La2CuAu in Pmc21 by r²SCAN → interband imaginary permittivity ε″ at 0.5 eV 71, interband imaginary permittivity ε″ at 0.75 eV 62, interband imaginary permittivity ε″ at 1 eV 48, interband imaginary permittivity ε″ at 1.25 eV 38, interband imaginary permittivity ε″ at 1.5 eV 26, interband imaginary permittivity ε″ at 2 eV 13
high-pressure monoclinic NbS3, (1 0 -1) slab, terminated by S over 2 S by r2SCAN+rVV10 → shift of the outer S atoms toward the vacuum, relative to the slab midplane 0.04 Å
HfO2 glass, interstitial Ag atom, mean over sites by HSE (remark: this method missed its lab check; a learned potential made the glass; often inside a band) → vertical transition level (+1 → +2) relative to the valence band maximum -0.20 eV, energy separation from the vertical +1 → +2 level up to the conduction band edge 5.80 eV
Li2GeF6 in P4_2/mnm, #136, F-site S, site 8j at 0.31 0.31 0.35, in the growth that favours it most by r2SCAN with HSE06 band edges (remark: further charges may be stable) → formation energy for EF in the middle of the band gap 2.88 eV
Ca3Ga3NbSi2O14 in P321, #150 by r²SCAN → occupation n_3p per Si atom 0.9, Si 3p-band center vs. VBM (occupied states) -3.50 eV, occupation n_2p per O atom 5.1, O 2p-band center vs. VBM (occupied states) -1.95 eV
AuSnSb in P2_13, #198 by GGA-PBEsol (remark: doubtful) → D(E) averaged from about 0.4 eV below to about 0.4 eV above EF 0.413 states/eV per atom
Mn2(SO4)(OH)2 in C2/c, #15 by r2SCAN+U → total magnetic moment per atom 0.00 μB per atom
TiTaC2 in P4/mmm, #123 by r²SCAN → mean vibrational wavenumber of the Ti sublattice 276 cm-1, mean vibrational wavenumber of the Ta sublattice 153 cm-1, mean vibrational wavenumber of the C sublattice 601 cm-1